{"formula": "LiSr₂NH₂", "sg": "Pnma", "xc": "r²SCAN", "main component V_zz of the EFG tensor at Li [×10²¹ V/m²]": 0.39, "asymmetry parameter of the electric field gradient at Li": 0.94, "size of the Li NMR quadrupolar coupling C_Q [MHz]": 0.373, "frequency of the uppermost Li NQR line [MHz]": 0.212, "main component V_zz of the EFG tensor at N [×10²¹ V/m²]": -1.78, "asymmetry parameter of the electric field gradient at N": 0.69}
{"formula": "Rb₂Hg₃Se₄", "sg": "Ibam", "xc": "HSE06", "theoretical direct gap E_g^dir [eV]": 2.20, "theoretical band-gap energy (incl. SOC) [eV]": 2.08, "theoretical smallest same-k valence-to-conduction gap with SOC [eV]": 2.12}
{"formula": "Zr5Al3N", "sg": "P63/mcm", "xc": "r²SCAN", "unscreened free-carrier plasma energy ħω_p [eV]": 2.77, "smallest eigenvalue of the unscreened plasma frequency tensor [eV]": 1.85, "energy of the lowest plasmon mode [eV]": 16.19, "plasmonic quality factor −ε_1/ε_2 at 633 nm": 0.07, "solar absorptance of an opaque sample [%]": 44, "VLT (10 nm film) [%]": 26}
{"formula": "HfSeS", "sg": "P3m1", "xc": "r2SCAN + spin-orbit coupling", "SO split-off energy [eV]": 0.39, "valence-band spin splitting [meV]": 0.00, "SOC-induced conduction-band spin splitting [meV]": 0.00, "conduction-band spin-splitting coefficient α [eV Å]": 0.06}
{"formula": "Hf₂Zr₂RuRh₃", "sg": "Pm", "case": "Amm2-ordered, unlike-pair fraction 40%", "xc": "PBEsol", "density of states within about 0.4 eV of the Fermi energy [states/eV per atom]": 0.480}
{"formula": "monoclinic Li₃BN₂", "case": "Be-on-B substitution (Be_B)", "xc": "r2SCAN with HSE06 band edges", "luminescence band width at room temperature for capture of an electron by the defect with charge 0 [eV]": 0.55}
{"formula": "4H-SiC", "case": "[0001]–[1-100] shear strain: +1.5%", "xc": "Tersoff (force field)", "lowest optical phonon frequency at Γ (imaginary shown as negative) [cm^-1]": 215.3}
{"formula": "ordered Si₀.₅Ge₀.₁₂₅Sn₀.₃₇₅", "sg": "Cmm2", "case": "+4.5% biaxial strain parallel to (001)", "xc": "GFN1-xTB (tight binding)", "lowest optical phonon frequency at Γ (imaginary shown as negative) [cm^-1]": 24.47}
{"formula": "Ti₅Al₂C₃ (0001)/HfS₂ (0001) junction", "xc": "r2SCAN+rVV10", "remark": "this method failed a lab check: work of separation", "work of separation W_sep [J/m^2]": 2.34}
{"formula": "Ge (110) on top of Ca₃BiN (110)", "xc": "r2SCAN+rVV10 with HSE06 band edges", "conduction band offset E_c(Ge) − E_c(Ca₃BiN) [eV]": 0.14}
{"formula": "CsCoCl₃", "sg": "P6₃/mmc", "case": "+0.75% biaxial strain parallel to (0001)", "xc": "HSE03", "theoretical band-gap energy [eV]": 2.91}
{"formula": "C6H2KN3O7", "sg": "P21/m", "xc": "r2SCAN+rVV10", "44 component of the elastic stiffness tensor in Voigt notation [GPa]": 1.4, "55 component of the elastic stiffness tensor in Voigt notation [GPa]": 18.0, "66 component of the elastic stiffness tensor in Voigt notation [GPa]": 7.6, "15 component of the elastic stiffness tensor in Voigt notation [GPa]": -5.5, "25 component of the elastic stiffness tensor in Voigt notation [GPa]": -2.3, "35 component of the elastic stiffness tensor in Voigt notation [GPa]": -13.6}
{"formula": "Mg₃Pt₂Ga", "sg": "Fd-3m", "xc": "r²SCAN", "11 component of the elastic stiffness tensor in Voigt notation [GPa]": 180, "12 component of the elastic stiffness tensor in Voigt notation [GPa]": 69.2, "44 component of the elastic stiffness tensor in Voigt notation [GPa]": 45.5}
{"formula": "Ca₂La₃Ir₂", "sg": "C2/m", "xc": "r²SCAN", "ρλ along the worst axis [×10⁻¹⁶ Ω m²]": 37.3}
{"formula": "ordered FrBr₀.₅Cl₃.₅", "sg": "I4/mmm", "xc": "r2SCAN+rVV10", "main component V_zz of the EFG tensor at Fr [×10²¹ V/m²]": 0.84, "asymmetry parameter of the electric field gradient at Fr": 0.00, "main component V_zz of the EFG tensor at Br [×10²¹ V/m²]": -108, "asymmetry parameter of the electric field gradient at Br": 0.00, "size of the Br NMR quadrupolar coupling C_Q [MHz]": 803, "frequency of the uppermost Br NQR line [MHz]": 401}
{"formula": "YTiSi₂O₇", "sg": "C2", "xc": "r2SCAN+U", "300 K effective density of valence-band states N_V [per cm³]": 1.9e+21, "VB1–VB2 splitting in the spin channel of the VBM [eV]": 2.47, "energy separation between the spin-up and spin-down valence-band maxima [eV]": 2.56}
{"formula": "PtAl", "sg": "P4/nmm", "xc": "PBEsol", "in-plane ρ_0 × λ (⊥ c) [10⁻¹⁶ Ω m²]": 9.372, "ρλ along the c-axis [10⁻¹⁶ Ω m²]": 10.42, "relative total energy (P213 phase taken as zero) [meV atom⁻¹]": 96.32}
{"formula": "CeIrSi₂", "sg": "Cmcm", "xc": "r²SCAN", "ratio of absorption cross-section to particle volume for a small sphere suspended in water at wavelengths of 400 to 700 nm [μm²/μm³]": 20, "ratio of absorption cross-section to particle volume for a small sphere suspended in water at wavelengths of 700 to 1350 nm [μm²/μm³]": 5.3}
{"formula": "FeCoPtNi₅", "sg": "Pmm2", "xc": "EAM (force field)", "remark": "without LO-TO splitting", "highest-frequency Γ mode without LO–TO splitting [cm^-1]": 308}
{"formula": "Cs₂Ag₂ThSe₄", "sg": "C2/m", "xc": "r2SCAN+rVV10", "constant-volume specific heat (Cv, 298 K) [J g⁻¹ K⁻¹]": 0.213}
{"formula": "MnPd₆Au₃", "sg": "Pbam", "xc": "r²SCAN", "main component V_zz of the EFG tensor at Mn [×10²¹ V/m²]": -2.50, "asymmetry parameter of the electric field gradient at Mn": 0.63, "size of the Mn NMR quadrupolar coupling C_Q [MHz]": 20.0, "frequency of the uppermost Mn NQR line [MHz]": 5.62}
{"formula": "CsTl₂YI₆", "sg": "R3", "xc": "r2SCAN+rVV10", "Cs 5p PDOS per atom integrated over occupied states": 6.0, "VBM-referenced center of mass of the occupied Cs 5p partial DOS [eV]": -7.77, "Tl 6s PDOS per atom integrated over occupied states": 2.0, "VBM-referenced center of mass of the occupied Tl 6s partial DOS [eV]": -3.96, "Tl 6p PDOS per atom integrated over occupied states": 1.0, "Y 4d PDOS per atom integrated over occupied states": 1.7}
{"formula": "Ca₂Pt₃Zn", "sg": "R-3m", "xc": "r²SCAN", "unscreened free-carrier plasma energy ħω_p [eV]": 3.97, "smallest eigenvalue of the unscreened plasma frequency tensor [eV]": 3.62, "energy of the lowest plasmon mode [eV]": 9.35, "plasmonic quality factor −ε_1/ε_2 at 633 nm": 0.01, "solar absorptance of an opaque sample [%]": 40, "VLT (10 nm film) [%]": 26}
{"formula": "V₃ZnC₂", "sg": "P6₃/mmc", "xc": "r²SCAN", "K_0 [GPa]": 195}
{"formula": "La₄Ni₂Pd₅", "sg": "P2/m", "xc": "r²SCAN", "unscreened free-carrier plasma energy ħω_p [eV]": 2.77, "smallest eigenvalue of the unscreened plasma frequency tensor [eV]": 2.66, "energy of the lowest plasmon mode [eV]": 10.54, "solar absorptance of an opaque sample [%]": 48, "VLT (10 nm film) [%]": 28, "width of the photon-energy range with hyperbolic dispersion [eV]": 0.00}
{"formula": "Sb₂S₃", "sg": "P-1", "xc": "r2SCAN+rVV10 shifted to the HSE06 gap", "long-wavelength index of refraction": 2.69, "electronic part of the relative permittivity (ε_el)": 7.22, "refractive index at 589 nm": 2.95, "zero-frequency electronic birefringence Δn(0)": 0.065, "double refraction for 589 nm light": 0.077, "absorption threshold for vertical transitions at α = 1 μm⁻¹ [eV]": 2.78, "observed": "Sb2S3 (amorphous): refractive index = 3.148 (at 633 nm, ellipsometry); Sb2S3 (phase not stated): electronic permittivity = 7.2 (single crystal, in the basal plane, 90 K, far-infrared reflectivity); Sb2S3 (stibnite, Pnma): size of the birefringence = 0.22 (single crystal, at 656 nm, difference of two measured principal indices)"}
{"formula": "Hf₂ZnP", "sg": "P2₁/m", "xc": "r²SCAN", "real part of the relative permittivity at 633 nm": 4.6, "Im(ε) at 633 nm": 18}
{"formula": "LaAg₈Cu₄", "sg": "C2/m", "case": "Pd-on-Ag substitution (Pd_Ag) (14-fold site), 1-in-16 replacement", "xc": "r²SCAN", "cell length a [angstrom]": 10.51, "lattice parameter b [angstrom]": 9.195, "unit-cell edge length c [angstrom]": 5.197, "average distance from the dopant site to its 14 nearest neighbors [angstrom]": 2.957, "lattice volume change on a per-atom basis [%]": -0.670}
{"formula": "Pt₃GeSe₅", "sg": "R-3m", "xc": "r2SCAN+rVV10", "heat of formation [eV per atom]": -0.38}
{"formula": "V₂MoRe", "sg": "F-43m", "xc": "PBEsol", "lowest optical phonon frequency at Γ (imaginary shown as negative) [cm^-1]": 211.0}
{"formula": "C₃₂H₂₂CuF₂N₆S₄", "sg": "C2/m", "xc": "r2SCAN+rVV10", "E_hull [meV atom⁻¹]": 310, "atomisation energy per atom [eV per atom]": 5.13, "crystallographic density D_x [g/cm3]": 1.51}
{"formula": "Nb₅V₂Mo₄", "sg": "C2/m", "xc": "r²SCAN", "main component V_zz of the EFG tensor at V [×10²¹ V/m²]": -0.12, "asymmetry parameter of the electric field gradient at V": 0.30, "size of the V NMR quadrupolar coupling C_Q [MHz]": 0.150, "frequency of the uppermost V NQR line [MHz]": 0.032}